First-principles data

In the lab, Hg3Te2IBr (monoclinic) shows a density of 7.585 g/cm³ (calculated from lattice parameters, X-ray density). At the r2SCAN+rVV10 level, Hg3Te2IBr [C2/m] shows a shear modulus of 8.6 GPa, a Young's modulus of 23.0 GPa, a Poisson ratio of 0.33, a density of 7.61 g/cm³, a hydrostatic bulk modulus of 22.6 GPa and a universal anisotropy index of 0.54.